{"formula": "Sc5InN6", "sg": "C2/m", "xc": "MACE-MPA-0 (machine-learned potential)", "cell volume [Å³]": 280.6, "number of atoms in the cell": 24}
{"formula": "Cd2HgZnS4", "sg": "#25", "xc": "r2SCAN meta-GGA", "cell volume [Å³]": 191.4, "number of formula units Z": 1}
{"formula": "Ag2B2Se3S", "sg": "#5", "xc": "HSE06 hybrid DFT", "cell volume [Å³]": 292.3, "number of atoms in the cell": 16}
{"formula": "AgMgVO4", "sg": "#62", "xc": "r2SCAN meta-GGA", "cell volume (28 atoms) [Å³]": 335.2, "volume per atom [Å³]": 11.97}